PET-OMAD-S (machine-learned potential) gives SnPb4Se2Te3 [Cm, No. 8] a conventional cell volume of 618.3 Å³ and a number of atoms in the cell of 20. DFT-PBE predicts that D022 Al3Mo has a conventional cell volume (Z = 2) of 121.9 Å³ and a volume per atom of 15.24 Å³. DFT-r2SCAN predicts that chalcopyrite silver aluminum telluride has a conventional cell volume of 490.3 Å³ and a number of atoms in the cell of 16. DFT-HSE06 gives magnesium tin nitride (MgSnN2) [Pna21, No. 33] a conventional cell volume (16 atoms) of 221.3 Å³. WC gives GaIn4Sb4As [I-4m2, No. 119] a conventional cell volume (20 atoms) of 653.1 Å³. DFT-HSE06 predicts that AlCuPtSc [F-43m, No. 216] has a conventional cell volume of 248.1 Å³ and a number of atoms in the cell of 16. r2SCAN+rVV10 predicts that C10H26Cl2MgN6O8 [P-1, No. 2] has a conventional cell volume (53 atoms) of 478.6 Å³. r2SCAN+rVV10 predicts that Ca2SnSe3 [P-3m1] has a conventional cell volume (6 atoms) of 158.6 Å³ and a volume per atom of 26.44 Å³. vdW-DF-cx predicts that Sb2TeS2 [R3m, No. 160] has a conventional cell volume (hexagonal axes, 15 atoms) of 392.7 Å³. DFT (LDA) predicts that silicon disulfide (SiS2) [Cc, No. 9] has a conventional cell volume of 526.8 Å³ and a number of atoms in the cell of 24. DFT-PBE predicts that wolframite indium niobate has a conventional cell volume (Z = 2) of 149.5 Å³. DFT-PBEsol predicts that InAu2Th [Fm-3m, No. 225] has a conventional cell volume of 353.8 Å³, a number of atoms in the cell of 16 and a volume per atom of 22.11 Å³. DFT-r2SCAN predicts that Rb3CuHg2F9 [C2/m] has a conventional cell volume (30 atoms) of 502.2 Å³. DFT (LDA) gives Ru3W3P2 [Pm, No. 6] a conventional cell volume of 111.7 Å³ and a number of formula units Z of 1. r2SCAN+U+rVV10 gives potassium nonachlorodimolybdate(III) (K3Mo2Cl9) [P63/m, No. 176] a conventional cell volume (Z = 2) of 741.7 Å³ and a volume per atom of 26.49 Å³. DFT-r2SCAN gives Zr2La2O5Te2 [I4/mmm, No. 139] a conventional cell volume of 465.7 Å³ and a number of atoms in the cell of 22.